monoclinic CsSb₅Te₈ [No. 12] by r²SCAN+rVV10 => volume of the conventional unit cell (28 atoms) 1007 Å³
trigonal Ga₈P₄As₃Sb [No. 156] by r²SCAN => volume of the conventional unit cell 354.3 Å³, number of formula units Z 1, volume per atom 22.15 Å³
NiAs-type MgTe [P63/mmc] by r²SCAN => volume of the conventional unit cell 105.0 Å³, number of atoms in the cell 4, volume per atom 26.25 Å³
tetragonal Pd₂CaSi₂ [No. 139] by r²SCAN => volume of the conventional unit cell 173.9 Å³, number of formula units Z 2
tetragonal Cu₈Pd [No. 139] by EAM (force field) => volume of the conventional unit cell 219.5 Å³, number of formula units Z 2
rhombohedral Sn₃Ir₄LaAs₉ [No. 146] by r²SCAN+rVV10 => volume of the conventional unit cell (hexagonal axes, Z = 3) 1005 Å³
BaAg7FeV7F48 [C2/m] by r²SCAN => volume of the conventional unit cell (128 atoms) 1882 Å³
tetragonal ordered GaP₀.₅As₀.₂₅Sb₀.₂₅ [No. 111] by SevenNet-0 (machine-learned potential) => volume of the conventional unit cell (8 atoms) 186.3 Å³